* tetragonal Al2Cu4NiZn (#123): r2SCAN E_above_hull 87 meV/atom, atomisation energy per atom 3.82 eV/atom, density of states at the Fermi energy 0.36 per eV per atom, bare Sommerfeld coefficient 6.72 mJ/(mol K²), volumetric mass density 7.40 g/cm3
* Y4Ni3Pt (Pmm2): r2SCAN E_above_hull 5 meV/atom, atomisation energy per atom 5.13 eV/atom, density of states at the Fermi energy 0.73 per eV per atom, bare Sommerfeld coefficient 13.76 mJ/(mol K²), volumetric mass density 7.30 g/cm3, heat of formation with spin-orbit effects included -0.610 eV/atom
* orthorhombic HgMg2Pd3 (#65): r2SCAN E_above_hull 6 meV/atom, atomisation energy per atom 3.28 eV/atom, density of states at the Fermi energy 0.24 per eV per atom, bare Sommerfeld coefficient 3.36 mJ/(mol K²), volumetric mass density 9.68 g/cm3, heat of formation with spin-orbit effects included -0.597 eV/atom
* orthorhombic Ge2NiYb (#71): r2SCAN E_above_hull 19 meV/atom, atomisation energy per atom 4.24 eV/atom, density of states at the Fermi energy 0.62 per eV per atom, bare Sommerfeld coefficient 5.80 mJ/(mol K²), volumetric mass density 9.01 g/cm3, heat of formation with spin-orbit effects included -0.650 eV/atom
* cubic Ag2AlSc (#225): r2SCAN E_above_hull 0.0 meV/atom, atomisation energy per atom 3.67 eV/atom, density of states at the Fermi energy 0.37 per eV per atom, bare Sommerfeld coefficient 3.52 mJ/(mol K²), volumetric mass density 6.77 g/cm3
* WPd12Ga3 (P4/mmm): r2SCAN E_above_hull 40 meV/atom, atomisation energy per atom 4.47 eV/atom, density of states at the Fermi energy 0.48 per eV per atom, bare Sommerfeld coefficient 18.2 mJ/(mol K²), volumetric mass density 11.76 g/cm3, heat of formation with spin-orbit effects included -0.364 eV/atom
* tetragonal AlSe4Y5 (#87): r2SCAN E_above_hull 3 meV/atom, atomisation energy per atom 5.15 eV/atom, density of states at the Fermi energy 0.31 per eV per atom, bare Sommerfeld coefficient 7.3 mJ/(mol K²), volumetric mass density 5.28 g/cm3
* rhombohedral Li4NpPa3Se8 (#166): r2SCAN E_above_hull 33 meV/atom, atomisation energy per atom 4.68 eV/atom, density of states at the Fermi energy 0.22 per eV per atom, bare Sommerfeld coefficient 8.5 mJ/(mol K²), volumetric mass density 6.96 g/cm3, heat of formation with spin-orbit effects included -1.535 eV/atom